Calculated properties

Crystal	Symmetry	Functional	Unit cell volume [Å³]	Number of formula units Z	Volume per atom [Å³]
monoclinic Li3MgRu4Zn4	Cm, #8	r²SCAN+D3(BJ)-ATM+SOC	320.3	2	13.35